Sr4H3F5 (P-43m)
functional: PET-MAD-S 1.6 (machine-learned potential)
transverse speed of sound in a polycrystal: 2.958 km/s
elastic Debye temperature: 387.1 K

AlAsBN (R3m, #160), under uniaxial strain of -3% in the [0001] direction
functional: PBEsol
transverse speed of sound in a polycrystal: 4.900 km/s
elastic Debye temperature: 705.1 K